First-principles data

Formula  Space group  Theory  Remark  Result
Ba3Ca  Pmm2, No. 25  PET-OMAD-S (machine-learned potential)  -  unit cell volume 212.7 Å³; number of formula units Z 1; volume per atom 53.19 Å³
chalcopyrite CuBSe2  -  r²SCAN  -  unit cell volume (Z = 4) 270.5 Å³
ZnS  P63/mmc, No. 194  r²SCAN  -  unit cell volume 79.40 Å³; number of atoms in the cell 4; volume per atom 19.85 Å³
CuNi3O6  Cmmm, No. 65  r²SCAN  -  unit cell volume (20 atoms) 181.8 Å³
NbVO5  Pnma  r²SCAN  -  unit cell volume 462.0 Å³; number of atoms in the cell 28
SrZn2N2  P-3m1, No. 164  PET-MAD-S 1.6 (machine-learned potential)  -  unit cell volume 67.13 Å³; number of atoms in the cell 5
Al3InO6  Pc, No. 7  MACE-MPA-0+D3(BJ) (machine-learned potential)  -  unit cell volume (20 atoms) 184.9 Å³
Mg3Cd2O5  R-3m, No. 166  r²SCAN  -  unit cell volume (hexagonal axes) 322.2 Å³; number of formula units Z 3
CoAu2Sn2  P3m1, No. 156  HSE  -  unit cell volume 96.54 Å³; number of atoms in the cell 5; volume per atom 19.31 Å³
LaBiF6  Amm2, No. 38  r²SCAN  -  unit cell volume (16 atoms) 222.4 Å³
Cd2SeTe  P-4m2, No. 115  PET-MAD-S 1.6+D3(BJ) (machine-learned potential)  -  unit cell volume (4 atoms) 125.6 Å³; volume per atom 31.41 Å³
Fe3CoN4  P-43m, No. 215  PET-OMat-S (machine-learned potential)  -  unit cell volume (8 atoms) 75.72 Å³
UCo2Ge2  I4/mmm, No. 139  r²SCAN  doubtful  unit cell volume (Z = 2) 160.2 Å³; volume per atom 16.02 Å³
Ga5AlN5Sb  Cm, No. 8  GGA-PBE  -  unit cell volume (24 atoms) 347.8 Å³
HfSnO4  I41md, No. 109  r²SCAN  -  unit cell volume 296.6 Å³; number of formula units Z 4
Ca2Gd3Bi3TeO13  C2/m, No. 12  r²SCAN  -  unit cell volume 1594 Å³; number of formula units Z 4; volume per atom 18.11 Å³
beta′-AgZn  Pm-3m, No. 221  SevenNet-l3i5 (machine-learned potential)  -  unit cell volume (Z = 1) 32.54 Å³
CsRb2Au3As2  C2/m, No. 12  N12  -  unit cell volume (16 atoms) 491.5 Å³
C4H8N2O2Se  P-1, No. 2  r2SCAN+rVV10  -  unit cell volume 322.1 Å³; number of formula units Z 2
CrRh2  I4/mmm  GGA-PBEsol  -  unit cell volume 76.69 Å³; number of atoms in the cell 6
HfP  Fm-3m  r²SCAN  -  unit cell volume (Z = 4) 142.6 Å³; volume per atom 17.83 Å³
LiBa4Ga5Se12  P-421c, No. 114  GGA-PBEsol  -  unit cell volume (44 atoms) 1192 Å³
ZnPb4S3Se2  I4/mmm, No. 139  r²SCAN  -  unit cell volume (20 atoms) 537.6 Å³
CrCoPt6  P4mm, No. 99  PET-OMat-S (machine-learned potential)  -  unit cell volume 117.8 Å³; number of atoms in the cell 8; volume per atom 14.72 Å³
UV2Al20  Fd-3m  r²SCAN  -  unit cell volume (Z = 8) 2964 Å³
Al4NbRu5  P4/m, No. 83  CHGNet 0.3.0 (machine-learned potential)  -  unit cell volume (10 atoms) 140.5 Å³
U2Ni2In  P4/mbm, No. 127  r²SCAN  doubtful  unit cell volume (Z = 2) 197.2 Å³
Ni(HNO3)(NO3)2  Cc, No. 9  r2SCAN+U+rVV10  -  unit cell volume 1290 Å³; number of formula units Z 8
NbIr5  Cmmm, No. 65  r2SCAN+rVV10  -  unit cell volume 174.5 Å³; number of formula units Z 2
NiAs-type VP  P63/mmc, No. 194  GGA-PBE  -  unit cell volume 53.43 Å³; number of formula units Z 2
SnGeO2  P4/nmm, No. 129  LDA  -  unit cell volume 119.2 Å³; number of formula units Z 2
ZrPt2Si2  I4/mmm, No. 139  LDA  -  unit cell volume 154.8 Å³; number of atoms in the cell 10; volume per atom 15.48 Å³